With M06-SX, we obtain for As1 Ga1 In5 P1 Sb4 [Cm] (remark: doubtful: it includes the strain energy of another functional's geometry) a mixing energy relative to In5GaAs2Sb4 and In5GaP2Sb4 in the Cm structure of -0.055 meV atom⁻¹.